First-principles data

| compound | space group | system | functional | remark | result |
|---|---|---|---|---|---|
| ZrNi2Zn3 | P6/mmm | - | HSE03 | - | density of states within about 0.2 eV of the Fermi level 0.519 states/eV per atom |
| Ni2NpGe2 | P4/mmm, tetragonal | +0.5% axial strain in the [001] direction | DFT-PBEsol | - | volume 15 Å³ per atom |
| AlFeMn | Pnma, orthorhombic | - | DFT (r2SCAN) | - | net moment 0.0 μB per atom |
| Sc5As4Se | Immm, orthorhombic | - | MACE-MPA-0 (machine-learned potential) | without LO-TO splitting | top optical phonon 243 cm⁻¹ |
| C6H11NO4 | C2, monoclinic | - | r²SCAN+rVV10 shifted to the HSE06 gap | - | onset of direct absorption at 1 per μm 6.83 eV; computed onset above band gap 0.41 eV; onset of direct absorption at 10 per μm 7.44 eV; direct absorption at 589 nm 0.00 per μm; efficiency of an ideal solar cell 0.5 μm thick by direct absorption 0.0 % |
| RhSrBaAs | Amm2, orthorhombic | - | r²SCAN+rVV10 | - | interband onset 0.43 eV; sunlight absorbed by an opaque piece 57 %; daylight through a 10 nm film 27 %; width of hyperbolic range 0.00 eV; mean interband ε2 from 800 to 2500 nm 6.3 |
| K3TeO4Cl | P-43m | - | DFT-PBEsol | - | lowest optical phonon at the zone centre (negative if imaginary) 74.94 cm⁻¹; mean electronic relative permittivity 2.538; long-wavelength refractive index (mean over directions) 1.593; birefringence (extraordinary less ordinary index) 0.000 |
| Sn3Cd2S5 | R3m | - | vdW-DF-C09 | - | mean electron mass 0.26 electron masses |
| Sn2PtRuTa2 | I-42d, tetragonal | T = 600 K | DFT (r2SCAN) | - | lattice thermal conductivity 6.0 W/(m K); isotopically pure lattice thermal conductivity 6.0 W/(m K); lattice thermal conductivity in 100 nm grains 3.9 W/(m K); lattice thermal diffusivity 2.9 mm²/s; isochoric heat capacity 2.06 MJ/(m³ K); heat capacity weighted anharmonic linewidth percent of frequency 1.0 |
| non-crystalline GeAsTeSe (atomic ratio Ge:As:Te:Se = 36:16:31:17) | - | - | r²SCAN+rVV10 | a learned potential made the glass; this method failed its lab check; its conductivities tend to be low | Allen-Feldman thermal conductivity (600 K) 0.156 W/(m K) |
| spinel ZnGa2O4 | Fd-3m | - | hybrid DFT (HSE06) | - | computed widest gap near the Fermi level 4.399 eV; computed gap between filled and empty levels 4.399 eV |
| HgCu2GeTe3S | Cm, monoclinic | T = 300 K | r²SCAN+rVV10 | - | median free path (heat carriers) 64 nm; median speed (heat carriers) 1.6 km/s; median lifetime (heat carriers) 31 ps |
| KCoHfS3 | P21/m | - | r²SCAN shifted to the HSE06 gap | - | computed onset above band gap 0.12 eV; onset of direct absorption at 10 per μm 1.94 eV; direct absorption at 589 nm 7.5 per μm; efficiency of an ideal solar cell 0.5 μm thick by direct absorption 29.2 % |
| Ga7AlS8 | P3m1 | +1% biaxial strain in the (0001) plane | r²SCAN+D3(BJ) | - | volume 22 Å³ per atom |
| SnPt6Ba2Ge | C2/m, monoclinic | - | DFT (r2SCAN) | - | electrons per atom (filled shells, Sn 5p) 2.9; band centre from the Fermi level (filled shells, Sn 5p) -3.66 eV; electrons per atom (filled shells, Ge 4s) 1.4; band centre from the Fermi level (filled shells, Ge 4s) -9.60 eV; electrons per atom (filled shells, Ge 4p) 3.0; band centre from the Fermi level (filled shells, Ge 4p) -4.01 eV |
| CoTlSbF6 | P3, trigonal | - | r²SCAN+U | - | electron density of states mass 10 m_e; effective density of conduction states at 300 K 8.4e+20 per cm³; distance to the next conduction band of its spin 0.40 eV; distance to the conduction bottom of the other spin 0.39 eV; hole mass 7.8 m_e; hole density of states mass 8.0 m_e |
| Ga2InAg3Se6 | I-4, tetragonal | V_Ga, 2b position, fractional coordinates 0, 0, 0.5 | r²SCAN+rVV10 with HSE06 band edges | - | unpaired electrons (charge +2) 1; unpaired electrons (charge +1) 0.00; unpaired electrons (charge 0) 1; unpaired electrons (charge -1) 2; unpaired electrons (charge -2) 1; unpaired electrons (charge -3) 0.00 |
| cubic K2TeBr6 | - | - | hybrid DFT (HSE06) | - | computed least direct gap 2.73 eV |
| Fe3NiLa4O12 | P-1, triclinic | - | r²SCAN+U | - | elastic constant (C24) 9.4 GPa; elastic constant (C25) 3.2 GPa; elastic constant (C26) 1.2 GPa; elastic constant (C34) 3.7 GPa; elastic constant (C35) -9.0 GPa; elastic constant (C36) -0.2 GPa |
| GaMg2CuS4 | I-42m, tetragonal | - | DFT (r2SCAN) | - | quadrupole coupling size (Mg) 1.85 MHz; highest NQR line (Mg) 0.554 MHz; field gradient Vzz (Ga) 0.67 ×10²¹ V/m²; field gradient's asymmetry (Ga) 0.00; quadrupole coupling size (Ga) 2.78 MHz; highest NQR line (Ga) 1.39 MHz |
| Heusler AlRu2Nb | - | - | optB86b-vdW | - | lowest optical phonon at the zone centre (negative if imaginary) 200.2 cm⁻¹ |
| Ca2HfSnO6 | P21/c | at 600 K | DFT (r2SCAN) | - | median free path (heat carriers) 19 nm; median speed (heat carriers) 3.3 km/s; median lifetime (heat carriers) 4.5 ps |
| Ge3Te2Se | C2/m | holes | r²SCAN + SOC | The undoped crystal's own electrons and holes change the coefficient by 10 μV/K or more up to 10¹⁸ per cm³ at 300 K, up to 10¹⁹ at 600 K and up to 10²⁰ at 900 K, and the second set's often at heavier doping and lower temperature too. Those values hang on the gap, and on giving electrons and holes the same relaxation time. r2SCAN usually makes a gap too narrow. HSE06 gives these bands a gap of 0.31 eV | Seebeck coefficient at 900 K (doping 1e+18 per cm³) 59 μV/K; Seebeck coefficient at 900 K (doping 1e+19 per cm³) 102 μV/K; Seebeck coefficient at 900 K (doping 1e+20 per cm³) 193 μV/K; Seebeck coefficient at 900 K (doping 1e+21 per cm³) 93 μV/K |
| 1L-Mo0.5W0.5S2/1L-WSe2 | - | - | r²SCAN+rVV10 with HSE06 band edges | this method failed a lab check: barrier for holes | hole barrier from the lower sheet into the upper 0.811 eV |
| HfSnSe4 | C2/m | - | r²SCAN+rVV10 | - | nearest neighbours (Hf–Se) 2.67 Å; nearest neighbours (Sn–Se) 2.69 Å |
| FrGdZnSe3 | Cmcm | - | r²SCAN+rVV10 shifted to the HSE06 gap | - | refractive index at 589 nm (along a) 2.50; refractive index at 589 nm (along b) 2.36; refractive index at 589 nm (along c) 2.51 |
| NbNiSi2 | P4/nmm | - | LDA (VWN) | - | net moment 0.0 μB per atom |
| HfCoGa2 | Cmcm | - | PET-OMat-S (machine-learned potential) | - | lowest optical phonon at the zone centre (negative if imaginary) 88.54 cm⁻¹ |
| CuRbPS4 | I4/mcm, tetragonal | - | hybrid DFT (HSE06) | - | sizes of the largest moments within atomic spheres (Cu) 0.46 μB |
| eta-carbide Fe2W4C | - | - | DFT (r2SCAN) | - | mean Bader charge (W) 0.52 e; mean Bader charge (Fe) -0.13 e; mean Bader charge (C) -1.80 e |
| Li9NS3 | Pm-3m, cubic | - | LAK | - | median energy of the optical transitions 7.737 eV |
| La6SnP4 | Cmcm | - | r²SCAN+rVV10 | metallic, and in good metals electrons carry most of the heat | bulk over shear modulus 1.97; longitudinal sound speed 4.47 km/s; transverse sound speed 2.46 km/s; mean sound speed 2.74 km/s; Debye temperature 263 K; minimum lattice thermal conductivity 0.54 W/(m K) |